Computed values

Formula  Space group  Method  Result
tetragonal copper germanide  I4/mmm, #139  PBEsol  unit-cell volume 97.76 Å³; number of formula units Z 2
orthorhombic Sc5Fe2In4  Pbam, #55  PBE  conventional cell volume 445.5 Å³; number of atoms in the cell 22
monoclinic ScInGa2Al4P8  Pm, #6  r²SCAN  cell volume (16 atoms) 347.0 Å³; volume per atom 21.69 Å³
MgO  F-43m  PBEsol  volume of the conventional unit cell 96.08 Å³; number of formula units Z 4
NbVN2  P3m1  PBE  unit-cell volume (Z = 1) 47.84 Å³
orthorhombic PtSiS  Pca2_1, #29  AM05  unit-cell volume (12 atoms) 192.6 Å³
tetragonal LaZn3In  I4mm, #107  LDA  cell volume V (Z = 2) 197.6 Å³
monoclinic Na3Sn2TaSe6  C2/m, #12  r2SCAN+rVV10  cell volume 584.9 Å³; number of atoms in the cell 24